DFT results

t-ZrO2, interstitial nickel atom (Ni_{i}) by r2SCAN with HSE06 band edges (remark: further charges may be stable) -> (+4/+2) defect level above the top of the valence band 1.69 eV, (+4/+2) defect level below the bottom of the conduction band 4.02 eV, (+2/+1) defect level above the top of the valence band 3.47 eV, (+2/+1) defect level below the bottom of the conduction band 2.24 eV, (+1/0) defect level below the bottom of the conduction band 1.40 eV
Ir1 Nb1 Ru1 (P63/mmc, no. 194) by MS-PBEl -> E_f -0.37 eV atom⁻¹
Bi1 Ho5 Ni2 (I4/mcm, no. 140) by r2SCAN -> elastic shear modulus 22.7 GPa, Young's modulus E 60.9 GPa, ν 0.34, ρ_calc 9.88 g/cc, bulk modulus 64.7 GPa, AU 0.92
Pd6AuSn (C2/m) by r2SCAN -> elastic stiffness C46 9.9 GPa